Computed values

compound; symmetry; case; functional; Gd isomer shift relative to the SmPd3 source [mm/s]; gadolinium nuclear quadrupole coupling e²Qq [mm/s]; electric field gradient (EFG) V_zz at gadolinium nuclei [×10²¹ V/m²]; asymmetry parameter η of the Gd EFG tensor
KNaGdNbO5; P4/nmm; 155Gd Mössbauer spectrum; DFT (r2SCAN); 0.60; 1.62; 3.68; 0.00
BaGdAgTe2Se; Cmcm; 155Gd nuclear gamma resonance (NGR) spectrum; r²SCAN+rVV10; 0.57; -1.28; -2.90; 0.94